Calculated properties

With DFT-r2SCAN, we obtain for the (001) surface of PrCoB (P4/nmm) a molecular NH3 adsorption energy (DFT, r2SCAN) of -0.59 eV.
Calculations on a Dy4PbTe3(201) slab (#65) with DFT-r2SCAN yield a molecular NH3 adsorption energy (DFT, r2SCAN) of -1.09 eV.